Computed values

trigonal Pb3Zn3WO6(PO4)2 (space group P321) | r2SCAN+rVV10 | conventional cell volume (Z = 1): 311.2 Å³
tetragonal WSi2 (space group I4/mmm) | HSEsol | conventional cell volume: 79.02 Å³ | number of atoms in the cell: 6
InGa3P3Sb (space group R3m) | HISS | conventional cell volume (hexagonal axes): 558.4 Å³ | number of atoms in the cell: 24
tetragonal CdMg4O5 (space group I4/mmm) | DFT (r2SCAN) | conventional cell volume: 205.7 Å³ | number of formula units Z: 2